Calculated properties

Calculations on PdNiInSb (P4mm) with PBEsol yield a volume of the conventional unit cell (4 atoms) of 70.35 Å³.

With r2SCAN, we obtain for TcK2CsO4 (I-42m, No. 121) a volume of the conventional unit cell of 336.6 Å³, a number of formula units Z of 2 and a volume per atom of 21.04 Å³.

Calculations on V3Ni (Pm-3n) with PBEsol yield a volume of the conventional unit cell of 97.92 Å³, a number of atoms in the cell of 8 and a volume per atom of 12.24 Å³.

Calculations on Cd5Se4I2 (P-3m1, No. 164) with optB86b-vdW yield a volume of the conventional unit cell of 347.2 Å³, a number of formula units Z of 1 and a volume per atom of 31.56 Å³.

With r2SCAN+rVV10, we obtain for Zr3Se5 (Cc, No. 9) a volume of the conventional unit cell (64 atoms) of 1541 Å³ and a volume per atom of 24.08 Å³.

Calculations on rock-salt NaBr with PET-OMat-S (machine-learned potential) yield a volume of the conventional unit cell of 220.0 Å³ and a number of atoms in the cell of 8.

Calculations on Bi3Hg4Cs (P4/mmm, No. 123) with PBEsol yield a volume of the conventional unit cell of 259.9 Å³, a number of formula units Z of 1 and a volume per atom of 32.48 Å³.

With rev-vdW-DF2, we obtain for CoPSe3 (R-3, No. 148) a volume of the conventional unit cell (hexagonal axes, 30 atoms) of 594.3 Å³ and a volume per atom of 19.81 Å³.

With r2SCAN, we obtain for ZnLiCsF6 (P-31c, No. 163) a volume of the conventional unit cell of 293.8 Å³ and a number of formula units Z of 2.

Calculations on RbHgBr3 (C2/m) with r2SCAN yield a volume of the conventional unit cell (20 atoms) of 744.0 Å³.

Calculations on B19 AuTi with PBEsol yield a volume of the conventional unit cell (Z = 2) of 64.94 Å³ and a volume per atom of 16.24 Å³.

Calculations on BaAu3Si (R3m) with r2SCAN+SOC yield a volume of the conventional unit cell (hexagonal axes) of 347.1 Å³ and a number of formula units Z of 3.